Simulation summary

suolunite (Ca2Si2O5(OH)2·H2O) (Fdd2, orthorhombic) by r2SCAN -> ⟨V_Bader⟩(Ca) 11.9 Å^3, ⟨V_Bader⟩(H) 1.5 Å^3, ⟨V_Bader⟩(Si) 2.8 Å^3, ⟨V_Bader⟩(O) 16.1 Å^3
Sn4GaCu3La2 (P-4m2, tetragonal) by r2SCAN -> worst-axis ρ_0λ 84.2 ×10⁻¹⁶ Ω m²
Al3Au2RhZr3 (P-62m, hexagonal) by r2SCAN -> absorption cross section per particle volume (C_abs/V) for a small sphere immersed in water, 400 to 700 nm 15 μm²/μm³, absorption cross section per particle volume (C_abs/V) for a small sphere immersed in water, 700 to 1350 nm 5.0 μm²/μm³
Sc4GeSiN (Cmcm, orthorhombic) by r2SCAN -> plasma frequency 2.16 eV, v_F,rms 2.14 ×10⁵ m/s, ρλ 25.5 ×10⁻¹⁶ Ω m², lowest free-carrier plasma energy 1.96 eV, max. plasma freq. 2.26 eV, resistivity × MFP along the best axis 23.1 ×10⁻¹⁶ Ω m²
PtNi2Si (I4/mcm) by r2SCAN -> formation energy from the elements -0.49 eV atom⁻¹
W3Sc2O12 (P2/c, monoclinic) by r2SCAN shifted to the HSE06 gap -> energy at which direct absorption first reaches 1 per micrometre 4.89 eV, calculated absorption edge offset above E_g 0.03 eV, energy at which direct absorption first reaches 10 per micrometre 4.96 eV, direct absorption coefficient at 589 nm 0.00 per μm, ideal solar cell efficiency η (thickness L = 0.5 μm, direct absorption) 0.0 %
Zn3Tb (Pnma, orthorhombic) by r2SCAN -> V/N 18.0 Å3/atom
Pd7ScSi2 (I4/mmm, tetragonal) by r2SCAN -> worst-axis ρ_0λ 21.7 ×10⁻¹⁶ Ω m²
Ga2Ir4Ca4SiGe (I4mm, tetragonal) by MACE-MPA-0 (machine-learned potential) -> B_0 66 GPa
AlAgGe2O6 (C2/c, monoclinic), Vac_Ge center, at the chemical potentials of the host's decomposition phases by r2SCAN with HSE06 band edges (remark: further charges may be stable) -> formation energy with the Fermi level at midgap 3.90 eV
NbAs2(001) (C2/m)/MoS2(0001) (P6_3/mmc) contact by r2SCAN+rVV10 with HSE06 band edges (remark: this method failed a lab check: a barrier's change between two metals on one substrate) -> n-type barrier height 0.495 eV, p-type barrier height 0.951 eV
AlAgF6 (R-3, rhombohedral) by r2SCAN+rVV10 -> V/N 11.4 Å3/atom
LaScNi2Si2 (P-3m1) by r2SCAN -> resistivity ρ at 300 K 32.0 micro-ohm cm
Al4Hf2C5 (R-3m, rhombohedral) by HSE06 -> calculated VBM–CBM gap 0.00 eV
CaNi4Sn6 (I-42m) by MACE-MPA-0 (machine-learned potential) -> B_0 80 GPa
URaS3 (Pnma, orthorhombic) by r2SCAN+rVV10 -> minimum U–S interatomic distance 2.66 Å, minimum Ra–S interatomic distance 3.25 Å
MnNbVO6 (Cm) by r2SCAN+U -> Pugh's ratio B/G 2.14, longitudinal speed of sound 6.21 km s⁻¹, sound velocity v_T (shear mode) 3.33 km s⁻¹, Debye velocity 3.72 km s⁻¹, Debye temperature 484 K, minimum lattice thermal conductivity 1.4 W/mK
AgHf4N2 (Cmcm, orthorhombic) by r2SCAN -> total DOS at the Fermi energy calculated with SOC 0.32 per eV per atom
AgCuPd14 (Amm2, orthorhombic) by r2SCAN -> electric field gradient V_zz at Cu 0.56 ×10²¹ V/m², (V_xx − V_yy)/V_zz at the Cu site 0.63, magnitude of the Cu quadrupole coupling constant 3.00 MHz, highest Cu NQR frequency 1.60 MHz, electric field gradient V_zz at Ag 2.15 ×10²¹ V/m², (V_xx − V_yy)/V_zz at the Ag site 0.34
Cd3Li (P6_3/mmc, hexagonal) by r2SCAN -> CIE L* 93, CIELAB red-green coordinate a* -1, b* 3, CIELAB chroma C* 3
Ga3Al2PAs4 (R3m), -2.4% uniaxial strain along [11-20] by HSE06 -> min. optical phonon freq. at Γ (imag. as negative) 48.23 cm-1
ZrSiO4 (I4_1/amd, tetragonal) by HSE06 -> static ε_r 12.1; vs observed: static permittivity 12.5 (zircon)
SrNiGeZn2 (Cmcm, orthorhombic) by r2SCAN+rVV10 -> calculated VBM–CBM gap 0.00 eV
Sr2TeI2 (P-3m1) by rVV10 (remark: without LO-TO splitting) -> highest-frequency Γ mode without LO–TO splitting 149 cm-1